{"formula": "Ba5Sb2O2", "sg": "P4/mmm", "xc": "r2SCAN, harmonic", "band-edge frequency ratio f_upper/f_lower of the first phononic bandgap calculated with r2SCAN (1 if no gap exists)": 1.06, "zero-point energy (ZPE) calculated with r2SCAN [meV/atom]": 21.4, "phonon entropy at 298 K calculated with r2SCAN [J/(mol K)]": 409.5}
{"formula": "Hf2ZrTiO2", "sg": "C2/m", "xc": "PBEsol+DMFT", "γ [mJ/(mol K²)]": 4.146}